Computed values

formula; symmetry; method; avg. NN distance at the Ni site (12 neighbors) [Å]
Ni₂W; C2/m; r²SCAN; 2.581